{"formula": "AuSbSe", "sg": "Pca21", "xc": "r²SCAN+D4", "volume of the unit cell [Å³]": 316.9, "number of atoms in the cell": 12, "volume per atom [Å³]": 26.41}
{"formula": "AuNiSn4", "sg": "#119", "xc": "r2SCAN", "volume of the unit cell [Å³]": 271.0, "number of formula units Z": 2}